Computed values

Compound & Symmetry & Functional & Elastic constant (C44) [GPa] & Elastic constant (C55) [GPa] & Elastic constant (C66) [GPa] \\
\hline
AlK$_2$LiP$_2$ & Ibam, No. 72 & r2SCAN & 14.8 & 29.9 & 15.7 \\